Calculations on Ag₃GeS₃Cl (Cmc2₁) with DFT (r2SCAN) yield a unit cell volume of 735.4 Å³, a number of atoms in the cell of 32 and a volume per atom of 22.98 Å³. With DFT (r2SCAN), we obtain for HfTaO₃N (P2₁) a unit cell volume (12 atoms) of 133.8 Å³ and a volume per atom of 11.15 Å³. With DFT (PBEsol), we obtain for HfZnAl2 (Cmmm) a volume of the conventional unit cell of 129.3 Å³ and a number of atoms in the cell of 8. Calculations on Sc₂GaAlN₄ (P2/m) with PET-OMat-S (machine-learned potential) yield a unit cell volume of 82.60 Å³, a number of formula units Z of 1 and a volume per atom of 10.32 Å³. Calculations on MnAlF₅ (Immm) with DFT (PBEsol) yield a cell volume V of 170.1 Å³ and a number of formula units Z of 2. With PET-OMat-S (machine-learned potential), we obtain for Hf₂Cu₂GeSiSb₂ (P4̄m2) a unit cell volume (8 atoms) of 147.4 Å³. With MACE-MPA-0 (machine-learned potential), we obtain for Ba₂SrTi₃O₉ (P4mm) a unit cell volume of 195.7 Å³ and a number of formula units Z of 1. With rev-vdW-DF2, we obtain for PtWSe₄ (P2/m) a unit cell volume of 129.4 Å³ and a number of formula units Z of 1. Calculations on Lu₂BiSbO₈ (C2) with DFT (PBEsol) yield a volume of the unit cell (24 atoms) of 294.6 Å³ and a volume per atom of 12.27 Å³. Calculations on Ta₂Mn (I4/mmm) with PET-OMat-S (machine-learned potential) yield a unit-cell volume of 94.46 Å³, a number of atoms in the cell of 6 and a volume per atom of 15.74 Å³. With BEEF-vdW, we obtain for Mo₄Ag (I4/m) a volume of the unit cell of 163.6 Å³, a number of formula units Z of 2 and a volume per atom of 16.36 Å³. Calculations on GdNi6As4 (P-6m2) with PBE+U yield a unit cell volume (Z = 1) of 154.8 Å³.